Task: estimate the HSE06 result for melilite-type Sr2MnSi2O7 (remark: with a line 82% as strong at 1002 cm⁻¹).
Answer: frequency of the strongest infrared line in HSE06 909 cm⁻¹